Calculated properties

When tetragonal CaTe2 in #140 is calculated with PBEsol, the lowest zone-center optical phonon frequency (negative if imaginary) is 36.39 cm⁻¹, the CP(T = 300 K) is 75.24 J/(mol K) and the third-law entropy at 298.15 K is 132.09 J/(mol K).

We ran r²SCAN+rVV10 on monoclinic MnGeS3 in #14 and found that its vibrational entropy at 50 K is 18.0 J/(mol K), its vibrational entropy at 100 K is 50.0 J/(mol K), its vibrational entropy at 200 K is 107.5 J/(mol K), its vibrational entropy at 298 K is 149.5 J/(mol K), its vibrational entropy at 600 K is 231.5 J/(mol K) and its vibrational entropy at 1000 K is 294.0 J/(mol K).

We ran r²SCAN on NiAs-type TiSb and found that its Cp(300 K) is 48.6 J/(mol K), its gravimetric heat capacity (T = 300 K) is 0.287 J/(g K) and its molar electronic heat capacity Ce is 1.0 J/(mol K).

When monoclinic V7P4 in #12 is calculated with r²SCAN, the energy above the ground-state hull is 0.0 meV atom⁻¹, the E_coh is 5.11 eV per atom, the density of states at the Fermi energy is 0.72 per eV per atom, the Sommerfeld parameter γ from the bare DOS at EF is 18.6 mJ/(mol K²) and the density ρ is 5.74 g/cm3.